compound & space group & theory & mean free path of electrons at 300 K [nm] \\
\hline
ScTi2N3 & I4/mmm, tetragonal & phonons alone in PBEsol, at 300 K & 4.3 \\
ThSbTe & P4/nmm, tetragonal & phonons alone in PBEsol, at 300 K & 8.9 \\
CaPtSi & I4_1md, tetragonal & phonons alone in PBEsol, at 300 K & 5.5 \\
CsPd5TlTe2 & P4/mmm, tetragonal & phonons alone in PBEsol, at 300 K & 7.6 \\
NaLiBi2 & P4/mmm & phonons alone in PBEsol, at 300 K & 7.5 \\
AcSnGe & Cmcm, orthorhombic & phonons alone in PBEsol, at 300 K & 3.9 \\
NbPdAu & Imm2, orthorhombic & phonons alone in PBEsol, at 300 K & 7.3 \\
V6ReGa & Pm-3, cubic & phonons alone in r²SCAN, at 300 K & 3.0 \\
Zr2PdSb3 & P-4m2 & phonons alone in r²SCAN, at 300 K & 5.4 \\
LiSr2NiN2 & Pmmm, orthorhombic & phonons alone in PBEsol, at 300 K & 62.0 \\
RhZr2N2 & I4/mmm, tetragonal & phonons alone in PBEsol, at 300 K & 8.9 \\